formula	space group	method	remark	result
Ag2Co3(P2O7)2	P-1	r2SCAN+U	-	C45 -3.4 GPa; C46 1.1 GPa; C56 8.0 GPa
Cu9Ag	P4/mmm	DFT (r2SCAN)	-	C11 239 GPa; C12 87.3 GPa; C13 139 GPa; C33 177 GPa; C44 80.9 GPa; C66 35.5 GPa
V11Ru	Immm	DFT (r2SCAN)	-	C44 36.0 GPa; C55 85.7 GPa; C66 36.9 GPa
LaMg4In2	P42/mnm	DFT (r2SCAN)	elastically unstable	C11 28.9 GPa; C12 72.4 GPa; C13 33.1 GPa; C33 89.7 GPa; C44 29.6 GPa; C66 24.1 GPa
TaRh5	Cmmm	DFT (r2SCAN)	-	C44 185 GPa; C55 194 GPa; C66 182 GPa
Ba2Sr3CaTe6	C2/m	r2SCAN+rVV10	-	C44 36.4 GPa; C55 18.2 GPa; C66 15.8 GPa; C15 9.2 GPa; C25 -5.1 GPa; C35 -4.4 GPa
Sr2InWO6	P21/c	r2SCAN+U	-	C44 67.2 GPa; C55 74.0 GPa; C66 77.9 GPa; C15 -2.4 GPa; C25 2.6 GPa; C35 4.5 GPa
Nb3S5	P1	DFT (r2SCAN)	-	C11 151 GPa; C12 50.8 GPa; C13 50.2 GPa; C22 197 GPa; C23 54.2 GPa; C33 179 GPa
Zr2P	Pnma	DFT (r2SCAN)	-	C11 215 GPa; C12 120 GPa; C13 45.6 GPa; C22 217 GPa; C23 129 GPa; C33 184 GPa
Cu3VTeS3	R3m	DFT (r2SCAN)	-	C11 76.6 GPa; C12 24.1 GPa; C13 31.6 GPa; C33 76.7 GPa; C44 32.7 GPa; C14 3.6 GPa
Y2Ru2Al	Immm	DFT (r2SCAN)	-	C44 20.6 GPa; C55 51.2 GPa; C66 38.2 GPa
ZrPdP	Pnma	DFT (r2SCAN)	-	C44 86.7 GPa; C55 69.2 GPa; C66 89.3 GPa
HgBeSe2	I-42d	DFT (r2SCAN)	-	C11 94.2 GPa; C12 52.4 GPa; C13 49.9 GPa; C33 80.4 GPa; C44 37.8 GPa; C66 41.6 GPa
Mn2Pt3Cu	Pmmm	DFT (r2SCAN)	-	C44 108 GPa; C55 64.0 GPa; C66 112 GPa
BaInF5	C2/c	DFT (r2SCAN)	-	C46 -9.0 GPa
Ca2Mg3Au2	C2/m	DFT (r2SCAN)	-	C46 -0.2 GPa
Ga3O3(AsO4)	R3m	DFT (r2SCAN)	-	C11 234 GPa; C12 105 GPa; C13 126 GPa; C33 271 GPa; C44 70.5 GPa; C14 -4.8 GPa
BaPd	Pnma	DFT (r2SCAN)	-	C11 57.8 GPa; C12 27.2 GPa; C13 23.9 GPa; C22 49.6 GPa; C23 31.8 GPa; C33 48.9 GPa
Ca2MgPt4Si3	P-4m2	DFT (r2SCAN)	-	C11 159 GPa; C12 88.0 GPa; C13 114 GPa; C33 178 GPa; C44 48.1 GPa; C66 4.4 GPa
LiSrAl3N4	P-1	DFT (r2SCAN)	-	C45 5.0 GPa; C46 -1.8 GPa; C56 -4.7 GPa
Mo2NiRh	Pmmn	DFT (r2SCAN)	-	C11 492 GPa; C12 146 GPa; C13 183 GPa; C22 498 GPa; C23 177 GPa; C33 452 GPa
Pd2CuGa	I4/mmm	DFT (r2SCAN)	-	C11 237 GPa; C12 139 GPa; C13 155 GPa; C33 205 GPa; C44 86.5 GPa; C66 75.4 GPa
Ba2Sr2Au3	I213	DFT (r2SCAN)	-	C11 51.8 GPa; C12 16.7 GPa; C44 5.8 GPa
Ge3As4	P-43m	DFT (r2SCAN)	-	C11 91.4 GPa; C12 37.5 GPa; C44 43.0 GPa